Computed values

Within DFT-r2SCAN, dissakisite-(La) (CaLaMgAl₂Si₃O₁₂(OH)) is found to have a one-dimensional rms displacement of Ca atoms at 298 K of 0.089 angstrom, a one-dimensional rms displacement of La atoms at 298 K of 0.074 angstrom, a one-dimensional rms displacement of Mg atoms at 298 K of 0.073 angstrom, a one-dimensional rms displacement of Al atoms at 298 K of 0.062 angstrom, a one-dimensional rms displacement of H atoms at 298 K of 0.129 angstrom and a one-dimensional rms displacement of Si atoms at 298 K of 0.058 angstrom.